Within GFN1-xTB (tight binding), O₂Ti-II (sheared by +3.6% between the [001] and [100] axes) is found to have an energy relative to the unstrained cell of 3.847 meV/atom and a shear stress of 3.740 GPa.